First-principles data

[r2SCAN] In2AlN3 in Cmc21, at 600 K: single-grain lattice thermal conductivity κ_l (a axis, 100 nm grain) = 6.7 W/mK, intragranular κ_lat along the b axis (grain size 100 nm) = 8.3 W/mK, lattice thermal conductivity κ_L of an individual 100 nm crystallite along the c axis = 10 W/mK
[HSE06 with spin-orbit coupling, on the junction's k-mesh] Mg2PtO4 in #74, plane: (1 0 0), donors: 5, acceptors: 5, bias: 0.3, permittivity: 2: calculated E_g of the junction material (with SOC) = 2.96 eV
[r2SCAN] LaPd12Bi3 in #123: mean Bader atomic volume of lanthanum = 17.9 Å³, mean Bader atomic volume of palladium = 17.2 Å³, mean Bader atomic volume of bismuth = 19.0 Å³
[r2SCAN] Sc8Ni2Au in #12: minimum Sc–Ni interatomic distance = 2.53 Å, minimum Sc–Au interatomic distance = 2.85 Å, d_NN(Sc–Sc) = 3.09 Å
[r2SCAN] Ti6V6Mn2Cu in #69: heat of formation = -0.02 eV per atom
[r2SCAN] La3SbO4Cl4 in #25: average electron effective mass = 1.40 m_0
[r2SCAN] NiPd2Pt2 in #139: absolute value of the spin moment μ_S at the Ni site (SOC included) = 1.06 μB, absolute value of the spin moment μ_S at the Pd site (SOC included) = 0.24 μB, absolute value of the spin moment μ_S at the Pt site (SOC included) = 0.36 μB, total spin magnetization with SOC = 2.15 μB per formula unit
[r2SCAN + spin-orbit coupling] BaSr2O3 in #164, electron transport: maximum PF/τ at 300 K = 11 ×10¹⁰ W/(m K² s), maximum PF/τ at 600 K = 30 ×10¹⁰ W/(m K² s), maximum PF/τ at 900 K = 51 ×10¹⁰ W/(m K² s)
[PBEsol] RaMnTeO6 in P312, at 4 GPa: cell parameter a = 5.086 Å, cell length c = 5.809 Å, density = 6.438 g/cm³, nearest-neighbor distance averaged over all atoms = 1.984 Å, minimum distance from Ra to its nearest neighbors = 2.681 Å, distance from radium to the furthest atom in its first coordination sphere = 2.681 Å
[mBEEF] InPbTe2 in P4/mmm, on the lattice of InGeTe2: electronic DOS in a window of about ±0.2 eV centered on the Fermi energy = 0.356 states/eV per atom, average v_F = 6.791 10⁵ m/s
[r2SCAN] Ti13W4N19 in #164: density = 7.45 g/cm³, cohesive energy per atom = 6.54 eV per atom, D(E_F) = 0.35 per eV per atom
[r2SCAN] hafnium(I) chloride in #166: V/N = 22.6 A^3/atom
[HSE06] wurtzite AlN in P63mc, interstitial N next to interstitial N (remark: the host may rearrange around N_i–N_i(-4); N_i–N_i(-4) may not be converged): net spin moment at charge -4 = 0 μB
[r2SCAN+rVV10 shifted to the HSE06 gap] NpO3F2 in #12: calculated energy difference ΔE (absorption onset minus band gap) = 0.00 eV, linear absorption coefficient (direct transitions, 589 nm) = 0.00 per μm, ideal PCE at 0.5 μm absorber thickness (direct transitions only) = 17.0 %
[r2SCAN] LaMgCu2Al in #119: L* = 82, a* value = -3, b* (CIELAB color) = 8, CIE 1976 a,b chroma = 9
[r2SCAN+rVV10] Rb2PdBr5 in #123: V/N = 34.0 A^3/atom